DFT results

W3V2C5 [P-6m2, hexagonal]
functional: DFT (r2SCAN)
e-ph resistivity at 300 K (I ∥ ab): 43.15 μΩ·cm
phonon resistivity ρph parallel to c at T = 300 K: 545.6 μΩ·cm
electron-phonon coupling parameter: 0.695
electron mean free path at 300 K: 2.629 nm

Ru2GaP [P4/mmm, tetragonal], in the unit cell of Ru2AlP
functional: DFT (r2SCAN)
e-ph resistivity at 300 K (I ∥ ab): 5.553 μΩ·cm
phonon resistivity ρph parallel to c at T = 300 K: 8.341 μΩ·cm
electron-phonon coupling parameter: 0.241
electron mean free path at 300 K: 22.59 nm